{"compound": "HfTi7MnB18", "space_group": "C2", "method": "r²SCAN+DMFT at 600 K with a fixed double counting, paramagnetic", "paramagnet's gap by DMFT [eV]": 0.0, "instantaneous local moment by DMFT [μB]": 2.57, "lasting local moment by DMFT [μB]": 1.81}
{"compound": "TiFe14Al", "space_group": "Cmmm", "method": "r²SCAN+DMFT at 600 K with a fixed double counting, paramagnetic", "paramagnet's gap by DMFT [eV]": 0.0, "largest instantaneous local moment along one axis by DMFT [μB]": 2.47, "paramagnet's largest lasting local moment along one axis by DMFT [μB]": 2.07}
{"compound": "B20 MnSi", "space_group": "P2_13", "system": "double counting: fixed, bands: r2scan, kelvin: 300", "experimental value": "band gap = 0 eV (a metal, no gap)", "method": "r²SCAN+DMFT at 300 K with a fixed double counting, paramagnetic", "paramagnet's gap by DMFT [eV]": 0.0, "paramagnet's largest lasting local moment along one axis by DMFT [μB]": 0.43, "largest instantaneous local moment along one axis by DMFT [μB]": 1.93}
{"compound": "NiPd2Cu", "space_group": "P4/mmm", "system": "double counting: fixed, bands: pbesol, kelvin: 600", "method": "PBEsol+DMFT at 600 K with a fixed double counting, paramagnetic", "paramagnet's gap by DMFT [eV]": 0.0, "mass enhancement by DMFT": 1.96, "electronic heat capacity coefficient γ by DMFT, per formula unit [mJ/(mol K²)]": 26.2, "paramagnet's largest lasting local moment along one axis by DMFT [μB]": 0.59, "largest instantaneous local moment along one axis by DMFT [μB]": 1.06}
{"compound": "Hf4Mn2In5", "space_group": "P2/m", "method": "PBEsol+DMFT at 600 K with a fixed double counting, paramagnetic", "paramagnet's gap by DMFT [eV]": 0.0, "mass enhancement by DMFT": 2.01, "electronic heat capacity coefficient γ by DMFT, per formula unit [mJ/(mol K²)]": 61.9, "largest instantaneous local moment along one axis by DMFT [μB]": 2.29, "lasting local moment by DMFT [μB]": 1.26}
{"compound": "LuCoC", "space_group": "P21/c", "method": "PBEsol+DMFT at 600 K with a fixed double counting, paramagnetic", "paramagnet's gap by DMFT [eV]": 0.0, "mass enhancement by DMFT": 1.20, "electronic heat capacity coefficient γ by DMFT, per formula unit [mJ/(mol K²)]": 5.4, "largest instantaneous local moment along one axis by DMFT [μB]": 1.43, "paramagnet's largest lasting local moment along one axis by DMFT [μB]": 0.10}
{"compound": "Ti5S4", "space_group": "I4/m", "method": "PBEsol+DMFT at 600 K with a fixed double counting, paramagnetic", "paramagnet's gap by DMFT [eV]": 0.0, "mass enhancement by DMFT": 1.29, "electronic heat capacity coefficient γ by DMFT, per formula unit [mJ/(mol K²)]": 20.9, "largest instantaneous local moment along one axis by DMFT [μB]": 1.63, "paramagnet's largest lasting local moment along one axis by DMFT [μB]": 0.22}
{"compound": "La2CoTiAsN3", "space_group": "P4/nmm", "system": "double counting: fixed, bands: pbesol, kelvin: 600", "method": "PBEsol+DMFT at 600 K with a fixed double counting, paramagnetic", "paramagnet's gap by DMFT [eV]": 0.0, "mass enhancement by DMFT": 1.56, "electronic heat capacity coefficient γ by DMFT, per formula unit [mJ/(mol K²)]": 11.6, "paramagnet's largest lasting local moment along one axis by DMFT [μB]": 0.33, "largest instantaneous local moment along one axis by DMFT [μB]": 1.45}
{"compound": "La2MnSb4", "space_group": "P-4m2", "system": "double counting: fixed, kelvin: 600", "method": "r²SCAN+DMFT at 600 K with a fixed double counting, paramagnetic", "paramagnet's gap by DMFT [eV]": 0.0, "paramagnet's largest lasting local moment along one axis by DMFT [μB]": 4.00, "largest instantaneous local moment along one axis by DMFT [μB]": 4.10}
{"compound": "Ni2Pd3", "space_group": "I4/mmm", "method": "r²SCAN+DMFT at 600 K with a fixed double counting, paramagnetic", "paramagnet's gap by DMFT [eV]": 0.0, "largest instantaneous local moment along one axis by DMFT [μB]": 1.05, "paramagnet's largest lasting local moment along one axis by DMFT [μB]": 0.59}
{"compound": "SrLa3Ni2N4", "space_group": "Amm2", "system": "double counting: fixed, bands: pbesol, kelvin: 600", "method": "PBEsol+DMFT at 600 K with a fixed double counting, paramagnetic", "paramagnet's gap by DMFT [eV]": 0.0, "mass enhancement by DMFT": 2.08, "electronic heat capacity coefficient γ by DMFT, per formula unit [mJ/(mol K²)]": 32.3, "paramagnet's largest lasting local moment along one axis by DMFT [μB]": 0.52, "largest instantaneous local moment along one axis by DMFT [μB]": 1.11}
{"compound": "BaMn2Ru4O11", "space_group": "C2/c", "system": "double counting: fixed, bands: pbesol, kelvin: 600", "method": "PBEsol+DMFT at 600 K with a fixed double counting, paramagnetic", "paramagnet's gap by DMFT [eV]": 0.0, "paramagnet's largest lasting local moment along one axis by DMFT [μB]": 4.54, "largest instantaneous local moment along one axis by DMFT [μB]": 4.60}
{"compound": "GdNi3Al9", "space_group": "R32", "method": "r²SCAN+DMFT at 600 K with a fixed double counting, paramagnetic", "paramagnet's gap by DMFT [eV]": 0.0, "mass enhancement by DMFT": 1.04, "electronic heat capacity coefficient γ by DMFT, per formula unit [mJ/(mol K²)]": 5.6, "largest instantaneous local moment along one axis by DMFT [μB]": 0.93, "paramagnet's largest lasting local moment along one axis by DMFT [μB]": 0.01}
{"compound": "CoRu", "space_group": "Pmma", "method": "r²SCAN+DMFT at 600 K with a fixed double counting, paramagnetic", "paramagnet's gap by DMFT [eV]": 0.0, "mass enhancement by DMFT": 1.50, "electronic heat capacity coefficient γ by DMFT, per formula unit [mJ/(mol K²)]": 12.9, "largest instantaneous local moment along one axis by DMFT [μB]": 1.55, "paramagnet's largest lasting local moment along one axis by DMFT [μB]": 0.40}
{"compound": "Th3NiSi2", "space_group": "Pnma", "method": "PBEsol+DMFT at 600 K with a fixed double counting, paramagnetic", "paramagnet's gap by DMFT [eV]": 0.0, "mass enhancement by DMFT": 1.03, "electronic heat capacity coefficient γ by DMFT, per formula unit [mJ/(mol K²)]": 11.3, "largest instantaneous local moment along one axis by DMFT [μB]": 1.05, "paramagnet's largest lasting local moment along one axis by DMFT [μB]": 0.04}
{"compound": "Cr2GeC MAX phase", "system": "double counting: fixed, bands: r2scan, kelvin: 600", "experimental value": "Cr2GeC (Cr2AlC type, P63/mmc): band gap = 0 eV (a metal, no gap)", "method": "r²SCAN+DMFT at 600 K with a fixed double counting, paramagnetic", "paramagnet's gap by DMFT [eV]": 0.0, "paramagnet's largest lasting local moment along one axis by DMFT [μB]": 0.59, "largest instantaneous local moment along one axis by DMFT [μB]": 2.05}
{"compound": "Ti3Mn3Ge2Si", "space_group": "P-62m", "system": "double counting: fixed, bands: pbesol, kelvin: 600", "method": "PBEsol+DMFT at 600 K with a fixed double counting, paramagnetic", "paramagnet's gap by DMFT [eV]": 0.0, "mass enhancement by DMFT": 3.06, "electronic heat capacity coefficient γ by DMFT, per formula unit [mJ/(mol K²)]": 81.9, "lasting local moment by DMFT [μB]": 1.70, "instantaneous local moment by DMFT [μB]": 2.55}
{"compound": "Fe13Ga3", "space_group": "Pm-3m", "system": "double counting: fixed, bands: r2scan, kelvin: 600", "method": "r²SCAN+DMFT at 600 K with a fixed double counting, paramagnetic", "paramagnet's gap by DMFT [eV]": 0.0, "paramagnet's largest lasting local moment along one axis by DMFT [μB]": 2.42, "largest instantaneous local moment along one axis by DMFT [μB]": 2.68}
{"compound": "NbFe2", "space_group": "P6_222", "system": "double counting: fixed, bands: r2scan, kelvin: 600", "method": "r²SCAN+DMFT at 600 K with a fixed double counting, paramagnetic", "paramagnet's gap by DMFT [eV]": 0.0, "paramagnet's largest lasting local moment along one axis by DMFT [μB]": 1.06, "largest instantaneous local moment along one axis by DMFT [μB]": 2.04}
{"compound": "CoPd2Au6Cd9", "space_group": "C2/m", "system": "double counting: fixed, bands: r2scan, kelvin: 600", "method": "r²SCAN+DMFT at 600 K with a fixed double counting, paramagnetic", "paramagnet's gap by DMFT [eV]": 0.0, "paramagnet's largest lasting local moment along one axis by DMFT [μB]": 0.70, "largest instantaneous local moment along one axis by DMFT [μB]": 1.32}